Calculated properties

r2SCAN+rVV10 run on InIBr (space group No. 5) finished: energy offset between the first and second valence bands = 0.68 eV
r2SCAN run on KScCdF6 (space group No. 149) finished: wavenumber of the lowest-lying optical phonon at the Brillouin zone centre (negative if imaginary) = 63.54 cm⁻¹
r2SCAN+U run on BaCo2O4 (space group Pmmn) finished: minimum Co–O interatomic distance = 1.90 angstrom, minimum Ba–O interatomic distance = 2.50 angstrom
r2SCAN+rVV10 with HSE06 band edges run on cubic Si(100)/cubic CaO(100) interface finished: VBM of the film relative to the substrate = 2.55 eV, CBM of the film relative to the substrate = -1.64 eV
r2SCAN+rVV10 with HSE06 band edges run on AgScP2S6 (space group No. 163), point defect Br_S, at the defect's most favorable μ limit (remark: further charges may be stable) finished: defect formation energy at mid-gap = 1.53 eV
r2SCAN+rVV10 run on BaRh (space group No. 166) finished: optical dielectric constant (real part, 633 nm) = 1.9, imaginary part of the relative permittivity at 633 nm = 12
WC run on MnCuZn6 (space group No. 225) (remark: not the ground state) finished: density of states within about 0.2 eV of the Fermi energy = 0.426 states/eV per atom, electron spin polarization in an energy window around EF = -5.37 %, maximum site-projected spin moment = 2.478 Bohr magnetons
r2SCAN run on SrCaPtAu (space group Amm2) finished: unscreened free-carrier plasma energy ħω_p = 4.14 eV, minimum unscreened ħω_p over polarizations = 3.30 eV, lowest plasmon energy ħω_pl = 1.23 eV, width of the transparency window above the plasmon = 0.00 eV, solar absorptivity of the opaque material = 52 %, visible transmittance T_vis at a film thickness of 10 nm = 31 %
r2SCAN+D3(BJ) run on PtPO2F6 (space group Cmmm) (remark: doubtful: two programs disagree under rVV10) finished: unit-cell edge length b = 7.709 angstrom
HSE06 run on NaCa2Br5 (space group No. 63) finished: calculated bandgap = 5.53 eV
r2SCAN run on NiPtGa6 (space group No. 12) finished: gallium 4p occupation number per atom = 2.0, centre of gravity of the occupied Ga 4p states with respect to the Fermi energy = -3.78 eV
HSE06 run on Ga27As26N (space group P1), N on Ga's site, site 1a at 0.26 0.52 0.93 (remark: further charges may be stable) finished: charge-state transition level (1+/0) referenced to the VBM = 0.34 eV, charge-state transition level (1+/0) under the CBM = 0.73 eV, charge-state transition level (0/1-) referenced to the VBM = 0.98 eV, charge-state transition level (0/1-) under the CBM = 0.09 eV, charge-state transition level (1-/2-) referenced to the VBM = 1.06 eV, charge-state transition level (1-/2-) under the CBM = 0.01 eV
r2SCAN run on MnFe6Ga6 (space group No. 71) finished: formation energy per atom = -0.15 eV atom⁻¹
HSE06 run on KNbV2O8 (space group No. 62) finished: calculated bandgap = 3.95 eV
r2SCAN run on In4Sn3O12 (space group No. 1), absolute temperature 300 K finished: upper cut-off frequency enclosing 50% of the integrated spectral thermal conductivity κ(ω) for 100 nm grains = 59 cm⁻¹, upper cut-off frequency enclosing 90% of the integrated spectral thermal conductivity κ(ω) for 100 nm grains = 207 cm⁻¹
r2SCAN run on YScTi (space group No. 194) finished: transport spin polarisation Pt (negative for minority spin) = 0.00 %, ħω_p (minimum over directions) = 0.89 eV, maximum plasma frequency over all directions = 1.92 eV, ρλ product = 33.0 10⁻¹⁶ Ω m², product of bulk resistivity and mean free path along the most favourable axis = 24.7 10⁻¹⁶ Ω m², ρ × λ (worst-case axis) = 101.1 10⁻¹⁶ Ω m²
r2SCAN run on LaFeGe3 (space group No. 107) finished: theoretical density = 7.11 g/cm3, energy relative to the most stable decomposition products = 29 meV/atom, cohesive energy (E_coh) = 4.49 eV atom⁻¹, electronic density of states at the Fermi level N(EF) = 0.33 per eV per atom
r2SCAN run on Co2NiPtAl4 (space group R-3m) finished: optical dielectric constant (real part, 633 nm) = 4.0, imaginary part of the relative permittivity at 633 nm = 9.9
r2SCAN run on Pt4GaSn (space group No. 123) finished: elastic constant C11 = 212 GPa, elastic constant C12 = 189 GPa, elastic constant C13 = 151 GPa, elastic constant C33 = 195 GPa, elastic constant C44 = 44.0 GPa, elastic constant C66 = 112 GPa
r2SCAN run on TeO3 (space group R-3c), -3% biaxial strain in the (0001) plane, other dimensions held finished: average nearest-neighbour interatomic distance = 1.901 angstrom, distance from tellurium to the closest atom in its first coordination shell = 1.901 angstrom, maximum distance from Te to its first-shell neighbors = 1.901 angstrom
r2SCAN run on Ba3ZrRuO7 (space group I4mm), (101) surface, ending in O over Ba, O and ZrO finished: workfunction = 3.12 eV
HSE06 + spin-orbit coupling run on Sn5TeS4 (space group C2/m), electrons finished: highest power factor normalised by the relaxation time at 600 K with a Seebeck coefficient of magnitude no less than 100 microvolts per K = 28 ×10¹⁰ W/(m K² s)
HSE06 run on zinc-blende boron nitride, O_N-H_i complex (remark: shallow levels aren't counted) finished: q_max (most positive stable charge) = 2 e, most negative stable charge state = 0 e
r2SCAN run on PrCuIn (space group No. 189) finished: minimum Cu–In interatomic distance = 2.79 angstrom, minimum Pr–Cu interatomic distance = 3.09 angstrom
r2SCAN with HSE06 band edges run on clinopyroxene CaZnGe2O6 (space group No. 15), point defect Al_Zn, at the defect's most favorable μ limit (remark: further charges may be stable) finished: E_f(q = +1, EF = E_VBM) = -2.80 eV
r2SCAN shifted to the HSE06 gap run on Rb2(O2)(OH) (space group No. 69) finished: refractive index na at 589 nm = 1.52, RI at 589 nm (along b) = 1.56, c-axis refractive index at 589 nm = 1.66
r2SCAN run on SrCa4La (space group No. 123) finished: minimum Ca–La interatomic distance = 3.82 angstrom, dNN(Ca–Ca) = 3.90 angstrom, dNN(Sr–Sr) = 4.05 angstrom
r2SCAN+rVV10 run on C10H6Te2 (space group No. 2) finished: formation energy per atom = 0.19 eV atom⁻¹
r2SCAN run on Sr2PdZn4Si3 (space group No. 115) finished: imaginary dielectric function ε2 (interband only) at 0.5 eV = 34, imaginary dielectric function ε2 (interband only) at 0.75 eV = 17, imaginary dielectric function ε2 (interband only) at 1 eV = 20, imaginary dielectric function ε2 (interband only) at 1.25 eV = 18, imaginary dielectric function ε2 (interband only) at 1.5 eV = 12, imaginary dielectric function ε2 (interband only) at 2 eV = 19
r2SCAN run on NbAu2/3C-SiC(110) interface finished: energy per unit interface area = 2.29 J/m²
MACE-MPA-0 (machine-learned potential) run on Rh6GaSn (space group No. 65) finished: polycrystalline shear wave velocity = 2.631 km s⁻¹, Debye temperature from elastic wave velocities = 359.1 K
r2SCAN+rVV10 with HSE06 band edges run on Mg2BrCl3 (space group No. 166), point defect O_Cl finished: no. of unpaired electrons for defect charge +1 = 0.00, no. of unpaired electrons for defect charge 0 = 1, no. of unpaired electrons for defect charge -1 = 0.00